Compound & Space group & Case & Functional & Remark & Cleavage energy Ecl [J m⁻²] \\
\hline
MoWSe4 & Pmma, No. 51 & two-dimensional crystal, 1 layer & PET-OMat-S+D3(BJ) (machine-learned potential) & - & 0.55 \\
zirconium triselenide & P21/m, No. 11 & two-dimensional crystal, 2 layers & PBE+D3(BJ) & - & 0.45 \\
4H-niobium(IV) selenide & P-6m2, No. 187 & two-dimensional crystal, 2 layers & PBE+D3(BJ) & doubtful: differences from other cells or methods may come from unequal k-meshes, smearings or other settings & 0.62 \\
CdCl2-type CoCl2 & R-3m & sheet, 2 layers & r2SCAN+rVV10 & - & 0.24 \\